Computed values

Within r²SCAN, tetragonal MnPtZnGa [I-4m2, no. 119] is found to have a permittivity at 633 nm (ε1) of 11 and a permittivity at 633 nm (ε2) of 24.
orthorhombic PdCu5Au6 [Cmmm, no. 65] was studied in r²SCAN, where its permittivity at 633 nm (ε1) equals -9.5 and its permittivity at 633 nm (ε2) equals 11.
orthorhombic BaMg4Au [Pmma, no. 51] was studied in r²SCAN, where its permittivity at 633 nm (ε1) equals -11 and its permittivity at 633 nm (ε2) equals 16.
Within r²SCAN, LaNiGe2 [Cmcm] is found to have a permittivity at 633 nm (ε1) of 2.7 and a permittivity at 633 nm (ε2) of 16.
Within r²SCAN, tetragonal Ba2AuAl7 [P-4m2, no. 115] is found to have a permittivity at 633 nm (ε1) of 0.75 and a permittivity at 633 nm (ε2) of 30.
LaPtZn2Ga [Imm2] was studied in r²SCAN, where its permittivity at 633 nm (ε1) equals -7.5 and its permittivity at 633 nm (ε2) equals 12.
Within r²SCAN, orthorhombic Ba3Mg4Si4 [Immm, no. 71] is found to have a permittivity at 633 nm (ε1) of 19 and a permittivity at 633 nm (ε2) of 22.
Within r²SCAN, tetragonal SrMg8Pd4 [I4/mmm, no. 139] is found to have a permittivity at 633 nm (ε1) of -14 and a permittivity at 633 nm (ε2) of 10.
Within r²SCAN, η-Ti4Ni2N is found to have a permittivity at 633 nm (ε1) of 7.4 and a permittivity at 633 nm (ε2) of 17.
orthorhombic Hf2RuIr [Cmcm, no. 63] was studied in r²SCAN, where its permittivity at 633 nm (ε1) equals 5.0 and its permittivity at 633 nm (ε2) equals 21.
Within r²SCAN, trigonal HfCu2P2 [P-3m1, no. 164] is found to have a permittivity at 633 nm (ε1) of 9.0 and a permittivity at 633 nm (ε2) of 14.
tetragonal TiMoZn6 [P4/mmm, no. 123] was studied in r²SCAN, where its permittivity at 633 nm (ε1) equals 4.9 and its permittivity at 633 nm (ε2) equals 14.
cubic Ni6PtSb [Fm-3m, no. 225] was studied in r²SCAN, where its permittivity at 633 nm (ε1) equals -12 and its permittivity at 633 nm (ε2) equals 18.
orthorhombic In4SnBi [Pmma, no. 51] was studied in r²SCAN, where its permittivity at 633 nm (ε1) equals -31 and its permittivity at 633 nm (ε2) equals 28.
Within r²SCAN, Y4SnN3 [P63/mmc] is found to have a permittivity at 633 nm (ε1) of -1.7 and a permittivity at 633 nm (ε2) of 6.8.
rock salt tin(II) selenide was studied in r2SCAN+rVV10, where its permittivity at 633 nm (ε1) equals 15 and its permittivity at 633 nm (ε2) equals 41.
Within r²SCAN, rhombohedral Mg2Pt3In2 [R-3m, no. 166] is found to have a permittivity at 633 nm (ε1) of -8.4 and a permittivity at 633 nm (ε2) of 17.
orthorhombic Sc2RhPtGa4 [Amm2, no. 38] was studied in r²SCAN, where its permittivity at 633 nm (ε1) equals -2.3 and its permittivity at 633 nm (ε2) equals 18.
Within r²SCAN, Eu2Pt2O7 [Fd-3m] is found to have a permittivity at 633 nm (ε1) of 7.5 and a permittivity at 633 nm (ε2) of 0.70.
Within r²SCAN, tetragonal TiNi15Si4 [P4/mmm, no. 123] is found to have a permittivity at 633 nm (ε1) of -11 and a permittivity at 633 nm (ε2) of 33.
W5Si3-type Cr5Si3 was studied in r²SCAN, where its permittivity at 633 nm (ε1) equals 4.3 and its permittivity at 633 nm (ε2) equals 25.
Hg4Te3S [R3m] was studied in r2SCAN+rVV10, where its permittivity at 633 nm (ε1) equals 12 and its permittivity at 633 nm (ε2) equals 9.7.
tetragonal Ca4InBi [P4/mmm, no. 123] was studied in r²SCAN, where its permittivity at 633 nm (ε1) equals 7.3 and its permittivity at 633 nm (ε2) equals 9.0.
tetragonal BaAg2Si2 [P4/nmm, no. 129] was studied in r²SCAN, where its permittivity at 633 nm (ε1) equals -6.5 and its permittivity at 633 nm (ε2) equals 9.6.
BaCuAgSb2 [I-4m2] was studied in r2SCAN+rVV10, where its permittivity at 633 nm (ε1) equals 4.8 and its permittivity at 633 nm (ε2) equals 16.
orthorhombic YAsS [Pnma, no. 62] was studied in r²SCAN, where its permittivity at 633 nm (ε1) equals 1.9 and its permittivity at 633 nm (ε2) equals 18.
tetragonal La2MgNi4As3 [P-4m2, no. 115] was studied in r²SCAN, where its permittivity at 633 nm (ε1) equals 5.1 and its permittivity at 633 nm (ε2) equals 15.
Within r2SCAN+rVV10, tetragonal Pd5InSe2 [I4/mmm, no. 139] is found to have a permittivity at 633 nm (ε1) of -6.0 and a permittivity at 633 nm (ε2) of 25.
hexagonal Mn3Fe3Ge2 [P-6m2, no. 187] was studied in r²SCAN, where its permittivity at 633 nm (ε1) equals 0.69 and its permittivity at 633 nm (ε2) equals 24.
Within r²SCAN, tetragonal Co2NiZn [P4mm, no. 99] is found to have a permittivity at 633 nm (ε1) of -12 and a permittivity at 633 nm (ε2) of 20.
Within r²SCAN, monoclinic Sc6C2O [C2/m, no. 12] is found to have a permittivity at 633 nm (ε1) of -0.50 and a permittivity at 633 nm (ε2) of 10.
trigonal YRhPt2Ge2 [P-3m1, no. 164] was studied in r²SCAN, where its permittivity at 633 nm (ε1) equals -4.8 and its permittivity at 633 nm (ε2) equals 14.